Computed values

PBEsol+DMFT run on Si3NbO8 (space group Cmmm) finished: Sommerfeld coefficient γ = 3.70 mJ/(mol K²)
r2SCAN meta-GGA run on HfFeGa5 (space group P4/mmm) finished: formation energy relative to the convex hull = 13 meV per atom, crystal binding energy relative to isolated atoms = 3.88 eV atom⁻¹, density of states at the Fermi level = 0.36 per eV per atom, Sommerfeld constant without mass enhancement = 5.95 mJ/(mol K²), mass density = 8.66 g/cc, formation energy per atom including spin-orbit coupling = -0.271 eV atom⁻¹
r2SCAN meta-GGA run on RhAgZn6 (space group Pmm2) finished: formation energy relative to the convex hull = 39 meV per atom, crystal binding energy relative to isolated atoms = 2.33 eV atom⁻¹, density of states at the Fermi level = 0.27 per eV per atom, Sommerfeld constant without mass enhancement = 5.12 mJ/(mol K²), mass density = 8.88 g/cc
DFT (PBEsol) run on GeSi3 (space group Cmcm) finished: frequency of the lowest Γ-point optical mode (negative values denote imaginary frequencies) = 78.44 cm-1, mean linear expansion coefficient α at 300 K = 3.099 ppm/K, Grüneisen constant γ at 300 K = 0.487, Cp (300 K) = 83.16 J/(mol K), S(298.15 K) = 90.72 J/(mol K)
r2SCAN meta-GGA run on Mg2PdSi2 (space group C2/m) finished: formation energy relative to the convex hull = 21 meV per atom, crystal binding energy relative to isolated atoms = 3.75 eV atom⁻¹, density of states at the Fermi level = 0.25 per eV per atom, Sommerfeld constant without mass enhancement = 2.90 mJ/(mol K²), mass density = 4.10 g/cc
r²SCAN+U+rVV10 run on FeBr2·4H2O (space group P2_1/c) finished: CV at 50 K = 63 J/(mol K), CV at 100 K = 118 J/(mol K), CV at 200 K = 184 J/(mol K), CV at 298 K = 222 J/(mol K), CV at 600 K = 270 J/(mol K), CV at 1000 K = 300 J/(mol K)
r2SCAN meta-GGA run on Ni2CoGa (space group I4/mmm) finished: formation energy relative to the convex hull = 66 meV per atom, crystal binding energy relative to isolated atoms = 4.40 eV atom⁻¹, density of states at the Fermi level = 0.37 per eV per atom, Sommerfeld constant without mass enhancement = 3.52 mJ/(mol K²), mass density = 9.11 g/cc
PBEsol+DMFT run on Ni3PtAg5 (space group Imm2) finished: Sommerfeld coefficient γ = 45.900 mJ/(mol K²)